Calculated properties

According to DFT-r2SCAN, hexagonal Au3 Ca2 Zn6 in P-62m, #189 has a states at Fermi level with spin-orbit coupling of 0.37 per eV per atom. At the DFT-r2SCAN level, tetragonal As1 S4 Sc4 in I4/m, #87 shows an interband ε2 (3 eV) of 5.3 and an interband ε2 (5 eV) of 6.6. At the DFT-r2SCAN level, the (0001) facet of α-Hf (remark: on (0001)) shows a barrier to splitting gaseous CH4 in r2SCAN of 0.459 eV, an energy of CH4's fragments side by side in r2SCAN of -1.43 eV and a transition-state energy for splitting CH4 in r2SCAN of 0.46 eV. At the DFT-r2SCAN level, Hf6AlBi2 in P-62m shows a mean Bader charge (Hf) of 0.81 e, a mean Bader charge (Al) of -1.43 e and a mean Bader charge (Bi) of -1.71 e.